crystal; symmetry; functional; shear modulus [GPa]; Young's modulus [GPa]; Poisson ratio; density [g/cm³]; hydrostatic bulk modulus [GPa]; universal anisotropy index
RhSrP; P213; DFT-r2SCAN; 28.7; 78.3; 0.36; 5.79; 95.4; 1.1
RbLaS2; R-3m; r²SCAN+rVV10; 24.4; 61.3; 0.26; 3.95; 41.9; 0.59